First-principles data

Within GGA-PBEsol, Pd3 Te2 in R32 is found to have a unit cell volume (hexagonal axes) of 311.8 Å³ and a number of formula units Z of 3.
Within SevenNet-l3i5 (machine-learned potential), Co1 Hf5 Zn4 in P4/mmm (remark: doubtful: it relaxed to a cell whose proportions differ from the given one's by over 8%) is found to have a unit cell volume of 175.4 Å³ and a number of atoms in the cell of 10.
Within GGA-PBE, Hf1 O5 W1 in Pmn2_1 is found to have a unit cell volume of 203.4 Å³, a number of atoms in the cell of 14 and a volume per atom of 14.53 Å³.
GeSc2Se2Te2 in I-4m2 was studied in PET-OMat-S (machine-learned potential), where its unit cell volume equals 371.1 Å³, its number of atoms in the cell equals 14 and its volume per atom equals 26.51 Å³.
Fe1 Ga2 O12 P3 in C2 was studied in r2SCAN+U, where its unit cell volume equals 473.0 Å³ and its number of formula units Z equals 2.
Al2 Ba1 Mg2 N4 in P4/m was studied in r²SCAN, where its unit cell volume (18 atoms) equals 231.5 Å³.
TaIrCoZn in F-43m was studied in GGA-PBEsol, where its unit cell volume (16 atoms) equals 220.9 Å³.
Within GGA-PBEsol, Al1 Ni2 in Pnma is found to have a unit cell volume (12 atoms) of 134.3 Å³ and a volume per atom of 11.19 Å³.
Hg1 Mg1 Se2 in I-42d was studied in HISS+SOC, where its unit cell volume (16 atoms) equals 436.6 Å³.
Cu3 Mg1 S2 Se1 Te1 in Pm was studied in PET-OMat-S (machine-learned potential), where its unit cell volume equals 171.9 Å³, its number of formula units Z equals 1 and its volume per atom equals 21.49 Å³.
wurtzite cadmium selenide was studied in GGA-PBEsol, where its unit cell volume (4 atoms) equals 112.6 Å³.
Au3 La1 O4 in Pm-3n was studied in HSE06, where its unit cell volume (16 atoms) equals 234.4 Å³.
Within r²SCAN, Mg3 O4 Zn1 in Cmmm is found to have a unit cell volume (16 atoms) of 149.9 Å³.
ruthenium diselenide (RuSe2) in P4_2/mnm was studied in CHGNet 0.3.0 (machine-learned potential), where its unit cell volume equals 123.6 Å³, its number of formula units Z equals 2 and its volume per atom equals 20.60 Å³.
Within MEAM (force field), Mn3Fe3Co2Ni2 in P4mm is found to have a unit cell volume of 116.3 Å³ and a number of atoms in the cell of 10.
Within HSE06, Ga2 Mg1 N4 Si1 in Pmn2_1 is found to have a unit cell volume (16 atoms) of 175.4 Å³ and a volume per atom of 10.96 Å³.